Compound & Space group & Case & Method & Result \\
\hline
Ti4C2AsSe & P-6m2 & - & r²SCAN & shear modulus of elasticity 121 GPa; tensile modulus 296 GPa; Poisson's coefficient ν 0.22; ρ 5.75 g/cm³; K 177 GPa; universal elastic anisotropy index 0.19 \\
Hf5Zr4 & P63/mcm & - & r²SCAN & ρ 10.31 g/cm³; formation energy with respect to competing phases 33 meV atom⁻¹; cohesive energy per atom 6.05 eV atom⁻¹; total DOS at the Fermi energy 0.72 per eV per atom \\
monoclinic Rb$_2$IrTe$_3$O$_{12}$ & C2/m, #12 & - & r2SCAN shifted to the HSE06 gap & RI (long-wavelength limit) 2.11; electronic part of the relative permittivity (ε$_{el}$) 4.46; refractive index at 589 nm 1.95; birefringence Δn at long wavelengths 0.209; refractive-index anisotropy at 589 nm 0.314; direct optical absorption onset E$_{onset}$ at 1 μm⁻¹ 1.61 eV \\
tetragonal Y$_2$NbVO$_8$ & I$\bar{4}$, #82 & - & HSE06+BSE & binding energy E$_{bind}$ of the lowest momentum-direct exciton 1.023 eV; photon energy of the first optically allowed exciton resonance 3.658 eV; n(589 nm) with excitonic effects 2.246 \\
YZn4Ga2 & Cmmm & - & r²SCAN & incompressibility 86 GPa \\
Ag2PuI6 & R3 & - & r2SCAN+rVV10 & Pu-projected spin moment magnitude from a calculation with spin-orbit coupling 4.18 Bohr magnetons; total spin magnetic moment with spin-orbit coupling 3.94 μB per formula unit \\
trigonal AlSnSbO$_6$ & P$\bar{3}$1c, #163 & - & r²SCAN & shear modulus of elasticity 122 GPa; tensile modulus 307 GPa; Poisson's coefficient ν 0.26; ρ 6.30 g/cm³; K 212 GPa; universal elastic anisotropy index 0.17 \\
tetragonal Nb$_2$RuAu & P4/mmm, #123 & - & r²SCAN & formation enthalpy -0.18 eV atom⁻¹ \\
Ag2CdSnTe4 & I-42m & at 300 K & r2SCAN+rVV10 & phononic part of the thermal conductivity 0.94 W/m·K; lattice thermal conductivity without isotope scattering 0.94 W/m·K; κ$_{ph}$ with boundary scattering for 100 nm grains 0.69 W/m·K; lattice thermal diffusivity (D$_{lat}$) 0.77 mm²/s; C$_V$/V 1.21 MJ/(m³ K); heat-capacity-weighted mean anharmonic linewidth relative to frequency (%) 5.1 \\
Ti8C2N3 & C2/m & (221) surface, ending in Ti8C2N3 over Ti8C2N3 & r²SCAN & specific surface energy 1.93 J/m² \\
FeNb6O4 & P4/mmm & - & PBEsol & formation enthalpy -1.47 eV atom⁻¹ \\
ScZrCSe & P63mc & - & r²SCAN & 450 nm reflectance 39 %; 550 nm reflectance 40 %; 633 nm reflectance 38 %; 650 nm reflectance 39 % \\
orthorhombic SrSnTeSe & Pmm2, #25 & - & r2SCAN+rVV10 & bulk-to-shear modulus ratio 1.96; v$_l$ 3.41 km s⁻¹; transverse elastic wave velocity v$_t$ 1.88 km s⁻¹; mean acoustic wave velocity 2.09 km s⁻¹; Debye temperature T$_D$ 194 K; minimum lattice thermal conductivity κ$_{min}$ 0.39 W/m·K \\
rhombohedral Sc$_2$Ru$_3$Cu & R$\bar{3}$m, #166 & - & r²SCAN & imaginary part of the dielectric constant due to interband transitions at 3 eV 17; imaginary part of the dielectric constant due to interband transitions at 5 eV 7.7 \\
orthorhombic NaAgHgBr$_4$ & Imma, #74 & - & r2SCAN+rVV10 & b-axis electron effective mass 0.26 m0; electron mass parallel to the c-axis 0.27 m0; conduction-band effective mass along a 0.29 m0 \\
orthorhombic SnSi$_6$C$_7$ & Imm2, #44 & - & r²SCAN & cell volume per atom 11.0 Å³ per atom \\